First-principles data

Task: estimate the PBEsol result for Au3 Er11 (space group P2₁/m).
Answer: unit cell volume (Z = 2) 723.8 Å³